First-principles data

PBEsol+DMFT run on gamma-TiAl (space group P4/mmm) finished: Sommerfeld coefficient = 5.786 mJ/(mol K²)
r²SCAN run on La2RuPt3Ge4 (space group P-4m2) finished: energy above the convex hull = 0.0 meV/atom, crystal binding energy relative to isolated atoms = 5.65 eV per atom, density of states at the Fermi level = 0.36 per eV per atom, band-structure Sommerfeld coefficient γ_band = 8.5 mJ/(mol K²), mass density = 10.9 g/cc, spin-orbit-corrected formation energy per atom = -0.969 eV per atom
PBEsol+DMFT run on tetragonal strontium titanium nickel arsenide SrTiNiAs2 (space group I-4m2), cell parameters taken from SrVNiAs2 finished: Sommerfeld coefficient = 1.785 mJ/(mol K²)
r²SCAN run on orthorhombic intermetallic ScRhGa4 (space group Cmcm) finished: energy above the convex hull = 73 meV/atom, crystal binding energy relative to isolated atoms = 4.06 eV per atom, density of states at the Fermi level = 0.29 per eV per atom, band-structure Sommerfeld coefficient γ_band = 4.14 mJ/(mol K²), mass density = 7.05 g/cc
r²SCAN run on monoclinic barium indium germanide Ba3In4Ge2 (space group C2/m) finished: energy above the convex hull = 35 meV/atom, crystal binding energy relative to isolated atoms = 3.22 eV per atom, density of states at the Fermi level = 0.35 per eV per atom, band-structure Sommerfeld coefficient γ_band = 7.47 mJ/(mol K²), mass density = 5.69 g/cc
PBEsol+DMFT run on tetragonal intermetallic Co3Al (space group I4/mmm) finished: Sommerfeld coefficient = 114.44 mJ/(mol K²)
r²SCAN run on Ni2Au (space group Fd-3m) finished: energy above the convex hull = 140 meV/atom, crystal binding energy relative to isolated atoms = 4.10 eV per atom, density of states at the Fermi level = 0.81 per eV per atom, band-structure Sommerfeld coefficient γ_band = 5.76 mJ/(mol K²), mass density = 13.69 g/cc, spin-orbit-corrected formation energy per atom = 0.126 eV per atom
r²SCAN run on cubic lanthanum copper oxide LaCu3O4 (space group Pm-3n) finished: S_vib at 50 K = 12.8 J/(mol K), S_vib at 100 K = 52.0 J/(mol K), S_vib at 200 K = 133.6 J/(mol K), S_vib at 298 K = 197.6 J/(mol K), S_vib at 600 K = 325.6 J/(mol K), S_vib at 1000 K = 425.6 J/(mol K)
r²SCAN run on tetragonal intermetallic BaCaMg (space group P4/nmm) finished: energy above the convex hull = 67 meV/atom, crystal binding energy relative to isolated atoms = 1.94 eV per atom, density of states at the Fermi level = 0.86 per eV per atom, band-structure Sommerfeld coefficient γ_band = 6.09 mJ/(mol K²), mass density = 2.46 g/cc
r²SCAN run on MoCr5Si2 (space group P-4m2) finished: energy above the convex hull = 43 meV/atom, crystal binding energy relative to isolated atoms = 4.21 eV per atom, density of states at the Fermi level = 0.58 per eV per atom, band-structure Sommerfeld coefficient γ_band = 10.88 mJ/(mol K²), mass density = 7.03 g/cc
r²SCAN run on hexagonal strontium palladium phosphide SrPdP (space group P6_3/mmc) finished: S_vib at 50 K = 13.5 J/(mol K), S_vib at 100 K = 41.1 J/(mol K), S_vib at 200 K = 82.5 J/(mol K), S_vib at 298 K = 110.1 J/(mol K), S_vib at 600 K = 160.8 J/(mol K), S_vib at 1000 K = 198.6 J/(mol K)
r2SCAN+rVV10 run on orthorhombic Rb2Pt3CmS6 (space group Fmmm) finished: energy above the convex hull = 43 meV/atom, crystal binding energy relative to isolated atoms = 4.68 eV per atom, density of states at the Fermi level = 0.17 per eV per atom, band-structure Sommerfeld coefficient γ_band = 0.47 ×10⁻⁴ k_B/K per atom, mass density = 6.70 g/cc, net magnetisation = 6.02 μB per formula unit
r2SCAN+rVV10 run on monoclinic La6Si2Te3Se (space group C2/m) finished: energy above the convex hull = 10 meV/atom, crystal binding energy relative to isolated atoms = 5.40 eV per atom, density of states at the Fermi level = 0.39 per eV per atom, band-structure Sommerfeld coefficient γ_band = 11.0 mJ/(mol K²), mass density = 5.88 g/cc, spin-orbit-corrected formation energy per atom = -1.632 eV per atom
r²SCAN run on hexagonal barium chromium sulfide Ba3CrS5 (space group P6_3/mcm) finished: energy above the convex hull = 73 meV/atom, crystal binding energy relative to isolated atoms = 4.57 eV per atom, density of states at the Fermi level = 0.07 per eV per atom, band-structure Sommerfeld coefficient γ_band = 1.44 mJ/(mol K²), mass density = 4.61 g/cc
r²SCAN run on tetragonal intermetallic V14Al (space group P4_2/mnm) finished: energy above the convex hull = 70 meV/atom, crystal binding energy relative to isolated atoms = 4.60 eV per atom, density of states at the Fermi level = 1.01 per eV per atom, band-structure Sommerfeld coefficient γ_band = 35.7 mJ/(mol K²), mass density = 5.97 g/cc
GGA-PBEsol run on trigonal strontium aluminum carbide SrAl2C2 (space group P-3m1) finished: entropy at 298.15 K = 85.75 J/(mol K)
r²SCAN run on cubic strontium rhodium hafnium oxide Sr2RhHfO6 (space group Fm-3m) finished: energy above the convex hull = 9 meV/atom, crystal binding energy relative to isolated atoms = 5.99 eV per atom, density of states at the Fermi level = 0.33 per eV per atom, band-structure Sommerfeld coefficient γ_band = 7.7 mJ/(mol K²), mass density = 7.12 g/cc, spin-orbit-corrected formation energy per atom = -2.745 eV per atom
r²SCAN run on orthorhombic intermetallic Fe6CoPt5 (space group Immm) finished: energy above the convex hull = 41 meV/atom, crystal binding energy relative to isolated atoms = 5.37 eV per atom, density of states at the Fermi level = 0.72 per eV per atom, band-structure Sommerfeld coefficient γ_band = 20.3 mJ/(mol K²), mass density = 13.97 g/cc, spin-orbit-corrected formation energy per atom = -0.268 eV per atom
r2SCAN+rVV10 run on In–W–Si–O glass (28.9 at.% In, 4.8 at.% W, 2.9 at.% Si and 63.4 at.% O) (remark: a learned potential made the glass) finished: vibrational entropy at 300 K = 2.62 k_B per atom, zero-point energy (ZPE) = 66.5 meV/atom
r²SCAN run on Co2Ge (space group Pnma) finished: S_vib at 50 K = 5.4 J/(mol K), S_vib at 100 K = 24.0 J/(mol K), S_vib at 200 K = 60.9 J/(mol K), S_vib at 298 K = 87.3 J/(mol K), S_vib at 600 K = 137.4 J/(mol K), S_vib at 1000 K = 175.2 J/(mol K)
r²SCAN run on tetragonal lanthanum zirconium platinum germanide La2ZrPt4Ge3 (space group P-4m2) finished: energy above the convex hull = 99 meV/atom, crystal binding energy relative to isolated atoms = 5.84 eV per atom, density of states at the Fermi level = 0.62 per eV per atom, band-structure Sommerfeld coefficient γ_band = 14.6 mJ/(mol K²), mass density = 11.21 g/cc, spin-orbit-corrected formation energy per atom = -1.039 eV per atom
r²SCAN run on CrFeCoSi (space group F-43m) finished: energy above the convex hull = 138 meV/atom, crystal binding energy relative to isolated atoms = 4.56 eV per atom, density of states at the Fermi level = 0.47 per eV per atom, band-structure Sommerfeld coefficient γ_band = 4.44 mJ/(mol K²), mass density = 7.50 g/cc
r2SCAN+rVV10 run on tetragonal intermetallic La4Pd3Bi8 (space group P-4m2) finished: energy above the convex hull = 15 meV/atom, crystal binding energy relative to isolated atoms = 4.20 eV per atom, density of states at the Fermi level = 0.64 per eV per atom, band-structure Sommerfeld coefficient γ_band = 22.8 mJ/(mol K²), mass density = 9.88 g/cc, spin-orbit-corrected formation energy per atom = -0.817 eV per atom
r²SCAN run on cubic intermetallic Ti6Ir7Al16 (space group Fm-3m) finished: energy above the convex hull = 33 meV/atom, crystal binding energy relative to isolated atoms = 5.51 eV per atom, density of states at the Fermi level = 0.57 per eV per atom, band-structure Sommerfeld coefficient γ_band = 39.2 mJ/(mol K²), mass density = 7.78 g/cc, spin-orbit-corrected formation energy per atom = -0.832 eV per atom